Simulation summary

r2SCAN+rVV10 predicts that monoclinic IrBiBr6 (C2, #5) has an intralayer electron effective mass of 2.3 mₑ, a m*_DOS (electrons) of 1.9 mₑ, an electron effective density of states (Nc) at 300 K of 6.6e+19 cm^-3, an energy distance from the lowest conduction band to the next of 0.28 eV, a hole effective mass of 2.4 mₑ and an in-plane hole effective mass of 2.8 mₑ.